Compound; Space group; Theory; Energy above the ground-state hull [meV/atom]; Cohesive energy Ec [eV atom⁻¹]; N(EF) [per eV per atom]; Sommerfeld constant without mass enhancement [mJ/(mol K²)]; Mass per unit volume [g/cm3]
B2 Cr1 Mo1; Amm2, #38; r²SCAN; 34; 5.82; 0.68; 6.40; 7.41
La3InAl; Cmcm; r²SCAN; 92; 3.95; 0.57; 6.75; 5.90